We ran r²SCAN shifted to the HSE06 gap on CaCu4S3 (space group Cmcm, no. 63) and found that its n∞ is 2.94, its high-frequency dielectric constant ε∞ is 8.64, its real refractive index (589 nm) is 3.17, its long-wavelength birefringence is 0.275, its Δn at 589 nm is 0.157 and its direct absorption onset at α = 1 μm⁻¹ is 1.45 eV.

When C10H8BrN3O2 (space group P-1, no. 2) is calculated with r²SCAN+rVV10 shifted to the HSE06 gap, the n∞ is 1.85, the high-frequency dielectric constant ε∞ is 3.43, the real refractive index (589 nm) is 1.92, the long-wavelength birefringence is 0.328, the Δn at 589 nm is 0.415 and the Abbe number Vd is 14.

When CdF5Fe (space group C2/c, no. 15) is calculated with r²SCAN+U shifted to the HSE06 gap, the n∞ is 1.54, the high-frequency dielectric constant ε∞ is 2.37, the real refractive index (589 nm) is 1.56, the long-wavelength birefringence is 0.047, the Δn at 589 nm is 0.053 and the Abbe number Vd is 41.

We ran r²SCAN+U+rVV10 shifted to the HSE06 gap on Cl6OSTi (space group P-1, no. 2) and found that its n∞ is 1.96, its high-frequency dielectric constant ε∞ is 3.84, its real refractive index (589 nm) is 2.04, its long-wavelength birefringence is 0.205, its Δn at 589 nm is 0.233 and its Abbe number Vd is 15.

We ran r²SCAN shifted to the HSE06 gap on AgCaF6 (space group P-1, no. 2) and found that its n∞ is 2.09, its high-frequency dielectric constant ε∞ is 4.35, its real refractive index (589 nm) is 3.01, its long-wavelength birefringence is 0.720, its Δn at 589 nm is 2.507 and its direct absorption onset at α = 1 μm⁻¹ is 2.29 eV.

We ran r²SCAN shifted to the HSE06 gap on Li8NpSe6 (space group R-3, no. 148) and found that its n∞ is 2.22, its high-frequency dielectric constant ε∞ is 4.93, its real refractive index (589 nm) is 2.35, its long-wavelength birefringence is 0.029, its Δn at 589 nm is 0.044 and its direct absorption onset at α = 1 μm⁻¹ is 2.68 eV.

We ran r²SCAN+rVV10 shifted to the HSE06 gap on Tl3SbBr6 (space group P42/m) and found that its n∞ is 2.40, its high-frequency dielectric constant ε∞ is 5.76, its real refractive index (589 nm) is 2.61, its long-wavelength birefringence is 0.053, its Δn at 589 nm is 0.060 and its Abbe number Vd is 7.1.

We ran r²SCAN shifted to the HSE06 gap on Ac2CeO6Rb2 (space group C2/m, no. 12) and found that its n∞ is 1.79, its high-frequency dielectric constant ε∞ is 3.21, its real refractive index (589 nm) is 1.82, its long-wavelength birefringence is 0.121, its Δn at 589 nm is 0.134 and its Abbe number Vd is 32.

We ran r²SCAN+rVV10 shifted to the HSE06 gap on Ba4Sb2Se11Si (space group Cmc21, no. 36) and found that its n∞ is 2.77, its high-frequency dielectric constant ε∞ is 7.66, its real refractive index (589 nm) is 3.42, its long-wavelength birefringence is 0.144, its Δn at 589 nm is 0.599 and its direct absorption onset at α = 1 μm⁻¹ is 1.91 eV.

We ran r²SCAN+rVV10 shifted to the HSE06 gap on Br4H2Sr (space group I-42d, no. 122) and found that its n∞ is 1.84, its high-frequency dielectric constant ε∞ is 3.40, its real refractive index (589 nm) is 1.88, its long-wavelength birefringence is 0.185, its Δn at 589 nm is 0.201 and its Abbe number Vd is 33.

We ran r²SCAN+rVV10 shifted to the HSE06 gap on tungsten sulfide selenide (space group P-3m1, no. 164) and found that its n∞ is 3.41, its high-frequency dielectric constant ε∞ is 11.6, its real refractive index (589 nm) is 4.13, its long-wavelength birefringence is 0.699, its Δn at 589 nm is 1.380 and its direct absorption onset at α = 1 μm⁻¹ is 1.95 eV.

We ran r²SCAN+rVV10 shifted to the HSE06 gap on C12H16Cd5Cl2N28O2 (space group P-1, no. 2) and found that its n∞ is 1.75, its high-frequency dielectric constant ε∞ is 3.05, its real refractive index (589 nm) is 1.78, its long-wavelength birefringence is 0.236, its Δn at 589 nm is 0.260 and its Abbe number Vd is 34.

When GdBi2O4F (space group P4/mmm) is calculated with r²SCAN shifted to the HSE06 gap, the n∞ is 2.14, the high-frequency dielectric constant ε∞ is 4.59, the real refractive index (589 nm) is 2.22, the long-wavelength birefringence is 0.010, the Δn at 589 nm is 0.045 and the direct absorption onset at α = 1 μm⁻¹ is 2.84 eV.

When AsBr5Cl6 (space group P-1) is calculated with r²SCAN+rVV10 shifted to the HSE06 gap, the n∞ is 2.23, the high-frequency dielectric constant ε∞ is 4.96, the real refractive index (589 nm) is 2.50, the long-wavelength birefringence is 0.801, the Δn at 589 nm is 1.062 and the direct absorption onset at α = 1 μm⁻¹ is 2.15 eV.

We ran r²SCAN+rVV10 shifted to the HSE06 gap on RbSnBrCl2 (space group P21/m) and found that its n∞ is 1.94, its high-frequency dielectric constant ε∞ is 3.75, its real refractive index (589 nm) is 2.03, its long-wavelength birefringence is 0.265, its Δn at 589 nm is 0.369 and its Abbe number Vd is 12.

When As4BeGe2Zn (space group I-4, no. 82) is calculated with r²SCAN shifted to the HSE06 gap, the n∞ is 3.35, the high-frequency dielectric constant ε∞ is 11.2, the real refractive index (589 nm) is 4.13, the long-wavelength birefringence is 0.003, the Δn at 589 nm is 0.070 and the direct absorption onset at α = 1 μm⁻¹ is 1.66 eV.

We ran r²SCAN+rVV10 shifted to the HSE06 gap on C6H18O8P2Zn (space group C2/c, no. 15) and found that its n∞ is 1.55, its high-frequency dielectric constant ε∞ is 2.40, its real refractive index (589 nm) is 1.56, its long-wavelength birefringence is 0.017, its Δn at 589 nm is 0.018 and its Abbe number Vd is 72.

When INdO6Sr (space group P-31c, no. 163) is calculated with r²SCAN shifted to the HSE06 gap, the n∞ is 1.80, the high-frequency dielectric constant ε∞ is 3.24, the real refractive index (589 nm) is 1.83, the long-wavelength birefringence is 0.088, the Δn at 589 nm is 0.092 and the Abbe number Vd is 43.

When GaO6PaSn (space group P-31c, no. 163) is calculated with r²SCAN shifted to the HSE06 gap, the n∞ is 1.99, the high-frequency dielectric constant ε∞ is 3.97, the real refractive index (589 nm) is 2.03, the long-wavelength birefringence is 0.008, the Δn at 589 nm is 0.007 and the Abbe number Vd is 39.

We ran r²SCAN+rVV10 shifted to the HSE06 gap on CsTl2ScCl6 (space group R-3) and found that its n∞ is 1.81, its high-frequency dielectric constant ε∞ is 3.29, its real refractive index (589 nm) is 1.86, its long-wavelength birefringence is 0.003, its Δn at 589 nm is 0.003 and its Abbe number Vd is 27.

We ran r²SCAN+rVV10 shifted to the HSE06 gap on C12H16CdN2O10 (space group P-1) and found that its n∞ is 1.75, its high-frequency dielectric constant ε∞ is 3.06, its real refractive index (589 nm) is 1.79, its long-wavelength birefringence is 0.353, its Δn at 589 nm is 0.396 and its Abbe number Vd is 23.

We ran r²SCAN+rVV10 shifted to the HSE06 gap on K4NpS5 (space group I4/m, no. 87) and found that its n∞ is 2.31, its high-frequency dielectric constant ε∞ is 5.35, its real refractive index (589 nm) is 2.69, its long-wavelength birefringence is 0.058, its Δn at 589 nm is 0.881 and its direct absorption onset at α = 1 μm⁻¹ is 1.78 eV.

We ran r²SCAN shifted to the HSE06 gap on AsBePSn (space group Cc, no. 9) and found that its n∞ is 3.20, its high-frequency dielectric constant ε∞ is 10.3, its real refractive index (589 nm) is 3.76, its long-wavelength birefringence is 0.156, its Δn at 589 nm is 0.329 and its direct absorption onset at α = 1 μm⁻¹ is 2.13 eV.

We ran r²SCAN+rVV10 shifted to the HSE06 gap on Br6FrTa (space group C2/c, no. 15) and found that its n∞ is 2.13, its high-frequency dielectric constant ε∞ is 4.53, its real refractive index (589 nm) is 2.29, its long-wavelength birefringence is 0.028, its Δn at 589 nm is 0.052 and its Abbe number Vd is 7.3.

We ran r²SCAN shifted to the HSE06 gap on C3Ca3N3Rh (space group P63/m, no. 176) and found that its n∞ is 2.63, its high-frequency dielectric constant ε∞ is 6.91, its real refractive index (589 nm) is 3.39, its long-wavelength birefringence is 0.657, its Δn at 589 nm is 1.464 and its direct absorption onset at α = 1 μm⁻¹ is 2.12 eV.

When Cl6InKMg (space group P-31c, no. 163) is calculated with r²SCAN+rVV10 shifted to the HSE06 gap, the n∞ is 1.68, the high-frequency dielectric constant ε∞ is 2.82, the real refractive index (589 nm) is 1.70, the long-wavelength birefringence is 0.016, the Δn at 589 nm is 0.018 and the Abbe number Vd is 41.

We ran r²SCAN shifted to the HSE06 gap on Cu2GaO4Sc (space group P-3m1, no. 164) and found that its n∞ is 2.15, its high-frequency dielectric constant ε∞ is 4.62, its real refractive index (589 nm) is 2.23, its long-wavelength birefringence is 0.174, its Δn at 589 nm is 0.214 and its direct absorption onset at α = 1 μm⁻¹ is 4.08 eV.

When Cl6CuK2V (space group C2, no. 5) is calculated with r²SCAN+U+rVV10 shifted to the HSE06 gap, the n∞ is 2.00, the high-frequency dielectric constant ε∞ is 3.98, the real refractive index (589 nm) is 2.57, the long-wavelength birefringence is 0.348, the Δn at 589 nm is 1.446 and the direct absorption onset at α = 1 μm⁻¹ is 2.01 eV.

When HgK2S4Si (space group C2, no. 5) is calculated with r²SCAN+rVV10 shifted to the HSE06 gap, the n∞ is 2.12, the high-frequency dielectric constant ε∞ is 4.50, the real refractive index (589 nm) is 2.21, the long-wavelength birefringence is 0.246, the Δn at 589 nm is 0.276 and the Abbe number Vd is 18.

We ran r²SCAN shifted to the HSE06 gap on AsCa5N5 (space group Pbcm, no. 57) and found that its n∞ is 2.25, its high-frequency dielectric constant ε∞ is 5.08, its real refractive index (589 nm) is 2.37, its long-wavelength birefringence is 0.040, its Δn at 589 nm is 0.058 and its Abbe number Vd is 13.

We ran r²SCAN+rVV10 shifted to the HSE06 gap on Ag2GeTeS2 (space group Imm2) and found that its n∞ is 2.90, its high-frequency dielectric constant ε∞ is 8.42, its real refractive index (589 nm) is 3.25, its long-wavelength birefringence is 0.256, its Δn at 589 nm is 0.572 and its direct absorption onset at α = 1 μm⁻¹ is 1.03 eV.

When CoF8Y2 (space group C2/m, no. 12) is calculated with r²SCAN+U shifted to the HSE06 gap, the n∞ is 1.52, the high-frequency dielectric constant ε∞ is 2.32, the real refractive index (589 nm) is 1.53, the long-wavelength birefringence is 0.047, the Δn at 589 nm is 0.049 and the Abbe number Vd is 86.